S (P1̄, no. 2), at 1 gigapascals / r²SCAN+D3(BJ) / median ħω of optical transitions: 6.067 eV
lead sulfide PbS (Amm2, no. 38) / EV93 / median ħω of optical transitions: 3.436 eV
ordered Sn₀.₅Si₂.₅N₄ (Pm, no. 6) / G0W0+BSE / median ħω of optical transitions: 9.368 eV
AgAsF₄ (P4/mmm, no. 123) / r2SCAN / median ħω of optical transitions: 7.359 eV